Simulation summary

When TiCo2Pt (P4/mmm) (-1.5% biaxial strain in the (001) plane) is calculated with PBEsol+DMFT, the Sommerfeld constant is 16.624 mJ/(mol K²).

We ran r2SCAN on KHg2ZnF8 (P-1) and found that its E above hull is 64 meV per atom, its cohesion energy is 2.81 eV/atom, its DOS at EF is 0.25 per eV per atom, its unrenormalized Sommerfeld coefficient γ0 is 7.2 mJ/(mol K²), its calculated density is 5.94 g/cm³ and its DFT+SOC formation energy is -1.955 eV/atom.

When MoSe2 (C2/m) is calculated with PBEsol+DMFT, the Sommerfeld constant is 1.200 mJ/(mol K²).

When Y3CoGe7 (Amm2) is calculated with r2SCAN, the E above hull is 66 meV per atom, the cohesion energy is 4.58 eV/atom, the DOS at EF is 0.32 per eV per atom, the unrenormalized Sommerfeld coefficient γ0 is 8.4 mJ/(mol K²) and the calculated density is 6.51 g/cm³.

We ran r2SCAN on CaTiAs2 (R-3m) and found that its E above hull is 0.0 meV per atom, its cohesion energy is 4.31 eV/atom, its DOS at EF is 0.20 per eV per atom, its unrenormalized Sommerfeld coefficient γ0 is 1.92 mJ/(mol K²) and its calculated density is 4.66 g/cm³.

When Ba3Al2P4 (C2/c) is calculated with r2SCAN+rVV10, the vibrational entropy at 50 K is 40.5 J/(mol K), the vibrational entropy at 100 K is 106.2 J/(mol K), the vibrational entropy at 200 K is 216.0 J/(mol K), the vibrational entropy at 298 K is 294.3 J/(mol K), the vibrational entropy at 600 K is 443.7 J/(mol K) and the vibrational entropy at 1000 K is 556.2 J/(mol K).

When Nb2Fe3Zn (R-3m) is calculated with r2SCAN, the E above hull is 31 meV per atom, the cohesion energy is 4.77 eV/atom, the DOS at EF is 0.77 per eV per atom, the unrenormalized Sommerfeld coefficient γ0 is 10.92 mJ/(mol K²) and the calculated density is 8.40 g/cm³.

We ran a learned potential, harmonic, on a structure that the potential relaxed and DFT didn't on PbReO4F (P-1) and found that its upper-to-lower edge frequency ratio of the lowest phonon band gap (machine-learning potential, 1 if no gap) is 2.05, its ZPE (MLIP) is 60.6 meV per atom and its vibrational entropy at 298 K from a machine-learning potential is 203.7 J/(mol K).

When AgCu3 (Pmmm) is calculated with PET-OMAD-S (machine-learned potential), the lowest ω_opt(Γ) (< 0 if imaginary) is 111.3 cm⁻¹, the average linear thermal expansion coefficient at 300 K is 14.89 ppm/K, the Grüneisen γ(300 K) is 2.052, the molar heat capacity at constant pressure and 300 K is 97.56 J/(mol K) and the S at 298.15 K is 139.00 J/(mol K).

Experimentally, NiTe (P63/mmc) has a cohesive energy of 660 kJ/mol (heats of formation) and a formation enthalpy of -38 kJ/mol, or -0.197 eV/atom (298 K). Experimentally, NiTe (imgreite, P63/mmc) has a density of 8.47 g/cm³ (calculated from X-ray cell). We ran r2SCAN+rVV10 on NiTe (P4/nmm) and found that its E above hull is 38 meV per atom, its cohesion energy is 3.88 eV/atom, its DOS at EF is 0.57 per eV per atom, its unrenormalized Sommerfeld coefficient γ0 is 2.68 mJ/(mol K²), its calculated density is 7.45 g/cm³ and its DFT+SOC formation energy is -0.165 eV/atom.

When MgHf2Zr6 (P-6m2) is calculated with r2SCAN, the E above hull is 99 meV per atom, the cohesion energy is 5.32 eV/atom, the DOS at EF is 0.98 per eV per atom, the unrenormalized Sommerfeld coefficient γ0 is 20.79 mJ/(mol K²), the calculated density is 7.34 g/cm³ and the DFT+SOC formation energy is 0.072 eV/atom.

We ran r2SCAN on Ca8Mg2Al (Imm2) and found that its E above hull is 50 meV per atom, its cohesion energy is 2.20 eV/atom, its DOS at EF is 0.86 per eV per atom, its unrenormalized Sommerfeld coefficient γ0 is 22.2 mJ/(mol K²) and its calculated density is 1.68 g/cm³.

We ran r2SCAN on Ti3RuCu2 (P4/mmm) and found that its E above hull is 56 meV per atom, its cohesion energy is 5.01 eV/atom, its DOS at EF is 0.60 per eV per atom, its unrenormalized Sommerfeld coefficient γ0 is 8.52 mJ/(mol K²) and its calculated density is 7.16 g/cm³.

We ran r2SCAN on BaCa2MgCu (P4/mmm) and found that its E above hull is 93 meV per atom, its cohesion energy is 2.35 eV/atom, its DOS at EF is 0.72 per eV per atom, its unrenormalized Sommerfeld coefficient γ0 is 8.50 mJ/(mol K²) and its calculated density is 2.95 g/cm³.

We ran PBEsol+DMFT on MgTi2TaO6 (R3) and found that its Sommerfeld constant is 21.81 mJ/(mol K²).

When Y4Rh12Si (Im-3m) is calculated with r2SCAN, the E above hull is 34 meV per atom, the cohesion energy is 5.75 eV/atom, the DOS at EF is 1.00 per eV per atom, the unrenormalized Sommerfeld coefficient γ0 is 40.3 mJ/(mol K²) and the calculated density is 9.73 g/cm³.

When CuPd2Te2 (Ibam) is calculated with r2SCAN, the E above hull is 87 meV per atom, the cohesion energy is 3.54 eV/atom, the DOS at EF is 0.56 per eV per atom, the unrenormalized Sommerfeld coefficient γ0 is 6.65 mJ/(mol K²), the calculated density is 9.02 g/cm³ and the DFT+SOC formation energy is -0.201 eV/atom.

When Sc2CoIn (P4/mmm) (-1.5% biaxial strain in the (100) plane) is calculated with PBEsol+DMFT, the Sommerfeld constant is 12.532 mJ/(mol K²).

When a (111) slab of Hf2Co6B (Fm-3m) (17.2 Å film) is calculated with PBEsol+DMFT, the Sommerfeld constant is 43.443 mJ/(mol K²).

When CuPt-ordered In2AsSb (R3m) is calculated with PET-OMAD-S (machine-learned potential), the S at 298.15 K is 166.76 J/(mol K).

We ran r2SCAN+rVV10, harmonic on ZnCO3·5H2O (P-1) and found that its ω_upper/ω_lower of the lowest phonon gap (r2SCAN, 1 if none) is 1.03, its ZPVE (r²SCAN) is 200.1 meV per atom and its entropy of lattice vibrations at 298 K at the r2SCAN level is 246 J/(mol K).

We ran r2SCAN on Ni15Zn4Ga (P4/mmm) and found that its E above hull is 18 meV per atom, its cohesion energy is 4.06 eV/atom, its DOS at EF is 0.63 per eV per atom, its unrenormalized Sommerfeld coefficient γ0 is 29.6 mJ/(mol K²) and its calculated density is 9.12 g/cm³.

We ran r2SCAN on Mg3AgAu6 (P21/m) and found that its E above hull is 8 meV per atom, its cohesion energy is 3.28 eV/atom, its DOS at EF is 0.26 per eV per atom, its unrenormalized Sommerfeld coefficient γ0 is 6.1 mJ/(mol K²), its calculated density is 13.01 g/cm³ and its DFT+SOC formation energy is -0.428 eV/atom.

When BaBiAlO4 (P21/m) is calculated with r2SCAN, the vibrational entropy at 50 K is 26.6 J/(mol K), the vibrational entropy at 100 K is 65.1 J/(mol K), the vibrational entropy at 200 K is 128.8 J/(mol K), the vibrational entropy at 298 K is 179.2 J/(mol K), the vibrational entropy at 600 K is 284.9 J/(mol K) and the vibrational entropy at 1000 K is 369.6 J/(mol K).

When PdGa2 (Fm-3m) is calculated with PET-OMAD-S (machine-learned potential), the lowest ω_opt(Γ) (< 0 if imaginary) is 160.6 cm⁻¹, the average linear thermal expansion coefficient at 300 K is 13.91 ppm/K, the Grüneisen γ(300 K) is 1.896, the molar heat capacity at constant pressure and 300 K is 73.53 J/(mol K) and the S at 298.15 K is 114.36 J/(mol K).

When TiVMn2As4 (P2/m) is calculated with r2SCAN, the E above hull is 25 meV per atom, the cohesion energy is 4.05 eV/atom, the DOS at EF is 0.47 per eV per atom, the unrenormalized Sommerfeld coefficient γ0 is 8.88 mJ/(mol K²) and the calculated density is 6.09 g/cm³.

When ordered Ba0.75Sr0.25F2 (I4/mmm) is calculated with r2SCAN, the molar heat capacity at constant volume at 50 K is 16.8 J/(mol K), the molar heat capacity at constant volume at 100 K is 42.6 J/(mol K), the molar heat capacity at constant volume at 200 K is 63.3 J/(mol K), the molar heat capacity at constant volume at 298 K is 69.3 J/(mol K), the molar heat capacity at constant volume at 600 K is 73.5 J/(mol K) and the molar heat capacity at constant volume at 1000 K is 74.4 J/(mol K).

When Rh5ZnGa4 (P4/mmm) is calculated with r2SCAN, the E above hull is 15 meV per atom, the cohesion energy is 4.72 eV/atom, the DOS at EF is 0.18 per eV per atom, the unrenormalized Sommerfeld coefficient γ0 is 4.3 mJ/(mol K²) and the calculated density is 10.6 g/cm³.

When NiRh5Zn6 (Immm) is calculated with r2SCAN, the E above hull is 0.0 meV per atom, the cohesion energy is 3.80 eV/atom, the DOS at EF is 0.44 per eV per atom, the unrenormalized Sommerfeld coefficient γ0 is 12.6 mJ/(mol K²) and the calculated density is 10.24 g/cm³.

When Eu6SbO12 (R-3) is calculated with r2SCAN, the E above hull is 0.0 meV per atom, the cohesion energy is 5.48 eV/atom, the DOS at EF is 0.47 per eV per atom, the unrenormalized Sommerfeld coefficient γ0 is 20.9 mJ/(mol K²), the calculated density is 7.52 g/cm³ and the DFT+SOC formation energy is -2.880 eV/atom.

We ran r2SCAN on ScZr2Al (P4/mmm) and found that its lowest ω_opt(Γ) (< 0 if imaginary) is 113.7 cm⁻¹, its average linear thermal expansion coefficient at 300 K is 8.193 ppm/K, its Grüneisen γ(300 K) is 1.145, its molar heat capacity at constant pressure and 300 K is 97.60 J/(mol K) and its S at 298.15 K is 133.84 J/(mol K).

We ran PBEsol+DMFT on NbPt2Se4Te2 (Cm) and found that its Sommerfeld constant is 16.974 mJ/(mol K²).